DFT results

crystal, symmetry, method, remark, result
cubic Zr4BN3, "Pm-3m, cubic", AM05, -, density of electronic states g(E) within roughly 0.2 eV on either side of the Fermi level 0.313 states/eV per atom
HfTa3Nb2Au2, I4mm, LDA, doubtful: it includes the strain energy of another functional's geometry, ΔHf -0.12 eV/atom
C2/m HgCdO2(100) on Pnnm RuAs2(010), -, r²SCAN+rVV10 with HSE06 band edges, -, VBO (film − the substrate) -0.89 eV; CBO (film − the substrate) -0.03 eV
Ir(001) on NaF(110) (rock salt type), -, r²SCAN+rVV10 with HSE06 band edges, -, electron injection barrier 3.90 eV